Simulation summary

compound & symmetry & functional & modulus of rigidity [GPa] & Young's modulus E [GPa] & observed \\
\hline
moissanite-6H (SiC) & - & DFT (r2SCAN) & 203 & 469 & shear modulus 183 GPa (α (mainly 6H), ceramic, pressureless sintered with B, residual graphite, density 3.163 g/cm3, ultrasonic wave speeds), Young's modulus 470 GPa (6H, single crystal, 298 K, indentation on basal plane; platelets with minor 4H, indentation elastic recovery) \\
monoclinic AuBiK2O4 & No. 12 & DFT (r2SCAN) & 20 & 53 & - \\
GdMg2Ag & Fm-3m & DFT (r2SCAN) & 21 & 55 & - \\
monoclinic GeB4O8 & No. 15 & r²SCAN+rVV10 & 31 & 75 & - \\
tetragonal HeLaOBr & No. 129 & r²SCAN+rVV10 & 10 & 24 & - \\
orthorhombic CoScP & No. 62 & DFT (r2SCAN) & 102.3 & 252 & - \\
rock-salt LuTe & Fm-3m & DFT (r2SCAN) & 21 & 59 & - \\
cubic Al2Th & No. 227 & DFT (r2SCAN) & 56 & 139 & - \\
tetragonal Cd2Li2Se3 & No. 137 & DFT (r2SCAN) & 18 & 47 & - \\
MgRh6P4 & P-6m2 & DFT (r2SCAN) & 57.8 & 160 & - \\
trigonal GaLiCs2F6 & No. 164 & r²SCAN+rVV10 & 15 & 40 & - \\
tetragonal V2PbSrO6 & No. 107 & r²SCAN+U & 37.4 & 93.3 & - \\
GdNiP & P63/mmc & DFT (r2SCAN) & 66 & 170 & - \\
hexagonal LuKS2 & No. 194 & DFT (r2SCAN) & 32 & 80 & - \\
monoclinic SnMgLa2O6 & No. 14 & DFT (r2SCAN) & 78 & 198 & - \\
tetragonal Co2LuGeSi & No. 129 & DFT (r2SCAN) & 95 & 236 & - \\